compound  space group  method  bulk modulus B [GPa]
Ca4Au3  R-3m  r2SCAN  42